Computed values

When ordered Hg₀.₈Cd₀.₂Se (No. 119) is calculated with r2SCAN+rVV10, the real relative permittivity (n² − k²) at 633 nm is 9.7 and the imaginary relative permittivity (2nk) at 633 nm is 4.5.
When AgPd₅Ni₄ (No. 123) is calculated with r2SCAN + spin-orbit coupling, the spin-only magnetisation is 0.44 T.
When WPtSe₄ (No. 12) is calculated with SCAN+rVV10, the theoretical band gap E_g is 0.0 eV.
When the (100) surface of K4Na2Si6O15 (C2/c) (ending in half a plane of K over O) is calculated with r2SCAN meta-GGA, the energy of occupied surface states above the valence band maximum is 0.14 eV and the mean tensile surface stress (τ_11 + τ_22)/2 is -0.2 N/m.
We ran r2SCAN meta-GGA on U3Fe4Ge4 (Immm) and found that its magnetic moment is 0.2 μ_B/atom.
We ran r2SCAN meta-GGA on InAl4AsPSb3 (P1) (P1 order with 60% unlike pairs) and found that its total energy with respect to the Cm-ordered phase is 0.420 meV per atom.
We ran r2SCAN+rVV10 on Y₈NTe₃S₃ (No. 166) and found that its ρ × λ (worst axis) is 139 ×10⁻¹⁶ Ω m².
When Ir₄RaS₈ (No. 12) is calculated with r2SCAN meta-GGA, the hole effective mass m_h* at 14° from [001] is 2.4 m0, the m* of holes at 14° from the normal to (100) is 2.9 m0 and the effective hole mass parallel to b is 3.5 m0.
We ran r2SCAN meta-GGA on the GaInAg₂Te₂Se₂(1 0 -1) surface (No. 5) and found that its γ_surf is 0.3 J m⁻².
When Rh₃Ni₃Fe₂ (No. 47) is calculated with r2SCAN meta-GGA, the iron site moment is 3.27 Bohr magnetons.
When NpSc₃Cs₃Se₈ (No. 166) is calculated with HSE06 hybrid DFT, the theoretical smallest valence-to-conduction band separation at the same k-point is 2.33 eV.
When La8RuRh2Pt (P2/m) is calculated with r2SCAN meta-GGA, the theoretical band gap E_g is 0.0 eV.
When InS (indium(II) sulfide) (No. 58) (-1.5% equibiaxial strain in (010)) is calculated with DFT (PBEsol) (remark: doubtful: it relaxed to a cell whose proportions differ from the given one's by over 8%), the static dielectric constant is 20.
We ran r2SCAN meta-GGA on LuGG garnet and found that its electron Fröhlich parameter α_e is 1.51, its conduction-band polaron binding energy is 103 meV, its electron polaron mass is 0.43 m0, its hole polaron coupling constant (Froehlich alpha) is 5.22, its E_bind of the hole polaron is 376 meV and its m_pol (holes) is 17 m0.
When YMnO₃ (yttrium manganate) (No. 185) is calculated with r2SCAN+U, the bulk modulus K is 165 GPa.
When a neutral missing vanadium atom in CrMo₂VO₆ (No. 146) (40 atoms/cell) is calculated with HSE06 hybrid DFT (remark: doubtful), the theoretical largest gap near E_F is 0.447 eV, the theoretical energy gap between occupied and unoccupied states is 0.447 eV, the total spin magnetic moment of the cell is 3 Bohr magnetons and the maximum spin magnetic moment on a single atom is 2.721 Bohr magnetons.